rVV10 run on NbSn2TeS3Se2 (space group Cm) finished: unit cell volume = 469.8 Å³, number of atoms in the cell = 18